Simulation summary

Al1 Re2 V3 [P4/mmm] by SOGGA (remark: another spin order may be lower) => net moment 1.18 μB/formula unit
Mo1 O6 Sr2 Yb1 [P2₁/c] by r2SCAN+U => net moment 0.00 μB/formula unit
Mo1 O6 Sr2 Ti1 [I4/m] by DFT-PBE (remark: doubtful) => net moment m per formula unit 0.36 Bohr magnetons
Cu1 Fe1 Se2 [P4̄m2] by r2SCAN+rVV10 (remark: not the ground state) => magnetic moment 4.26 μB per formula unit
Bi1 Ni2 Sc5 [I4/mcm] by DFT-r2SCAN (remark: the magnetic order is undecided) => total magnetic moment per formula unit 1.1 μB
Hf1 O1 Sc2 [P6₃/mmc] by DFT-r2SCAN => total magnetic moment per formula unit 0.00 μB
Ca6Y2NiGe [Amm2] by DFT-r2SCAN => magnetic moment 0.8 μB per formula unit
Be1 N2 Sn1 [Pna2₁] by DFT-r2SCAN => magnetic moment 0.00 μB per formula unit
Fe2 Ga2 Ir2 Nb1 Zr1 [P4̄m2] by DFT-PBEsol (remark: another spin order may be lower) => magnetic moment 1.01 μB/formula unit
Cr1 F4 Li1 [C2] by r2SCAN+U => net moment 0.00 μB/formula unit
S4 Sn1 V1 [P2/m] by HSEsol (remark: not the ground state) => magnetic moment 0.00 μB per formula unit
As1 Ni1 V1 [P6̄2m] by DFT-r2SCAN => magnetic moment 0.00 μB per formula unit
Hg1 Mg1 Se2 [I4̄2d] by DFT-r2SCAN => magnetic moment 0.00 μB per formula unit
MnIn [P6/mmm] by optB86b-vdW (remark: another spin order may be lower) => magnetic moment 3.07 μB per formula unit
Be2 Ce1 Pt2 [P3̄m1] by DFT-PBE => magnetic moment per formula unit 0.44 μB
O8 Ti1 V3 [Immm] by DFT-r2SCAN (remark: another spin order may be lower) => magnetic moment per formula unit 3.0 μB
Y2Ge2O7 [P-1] by DFT-r2SCAN => net moment m per formula unit 0.00 Bohr magnetons
Al1 O4 P1 [C2] by r2SCAN+rVV10 => net moment m per formula unit 0.00 Bohr magnetons
Mn17Fe13O40 [P-1] by r2SCAN+U => net moment 13.00 μB/formula unit
Li2 O6 Ti3 [Fddd] by DFT-r2SCAN (remark: the magnetic order is undecided) => total spin moment per formula unit 1.8 μB
Ce1 Ru4 Sb12 [Im3̄] by DFT-r2SCAN => magnetic moment 0.00 μB per formula unit
B1 Ge2 P1 [I4̄2d] by DFT-r2SCAN => total spin moment 0.00 μB per formula unit
S6 Sc1 Zr3 [C2/m] by DFT-r2SCAN => net moment per formula unit 0.00 μB
Br2 C1 Eu2 N2 [C2/m] by DFT-r2SCAN => total magnetization 14.0 μB per formula unit
Dy2 Mn1 O6 Pt1 [P2₁/c] by r2SCAN+U (remark: 4f moments left out) => magnetic moment per formula unit 0.00 μB
As1 Cr1 Hf9 W3 [P6₃/mmc] by DFT-PBE => total magnetic moment 0.00 μB/formula unit
Cl6 Tc1 V1 [P1̄] by r2SCAN+U => net moment per formula unit 0.00 μB
C1 O4 Tl4 [P3̄m1] by DFT-r2SCAN => net moment 0.00 μB/formula unit
Al2 La1 Pt2 [I4/mmm] by DFT-r2SCAN => net moment per formula unit 0.00 μB
Cl6 O1 S2 [P1] by r2SCAN+D4 => net magnetic moment 0.00 μB/formula unit
Al1 Fe1 Hf1 [Amm2] by DFT-PBE (remark: other calculations of this phase find no net moment) => total spin moment 1.23 μB/formula unit
Cs2 Np1 Pt3 S6 [Fmmm] by r2SCAN+rVV10 => total spin moment 0.00 μB/formula unit